Simulation summary

1. AsGa₃InP₃ (P1): GFN1-xTB (tight binding) conventional cell volume 186.8 Å³, number of formula units Z 1
2. EuLiP (P6₃/mmc): SCAN+rVV10 unit-cell volume 119.4 Å³, number of formula units Z 2, volume per atom 19.90 Å³
3. S₂Sc₉ (Cmc2₁): r2SCAN cell volume (Z = 8) 1866 Å³
4. Co₂FeMnP₂ (Pmc2₁): r2SCAN volume of the unit cell (12 atoms) 132.7 Å³